formula  space group  theory  remark  net magnetic moment [μB/formula unit]
Fe3Co5  Pmm2, no. 25  WC  another spin order may be lower  16.68
VSiC2  P-4m2, no. 115  PBE  another spin order may be lower  0.67
CaTi4Sn3O12  R-3, no. 148  r2SCAN  -  0.00
hafnium carbodiimide  Pn-3m, no. 224  r2SCAN  -  0.00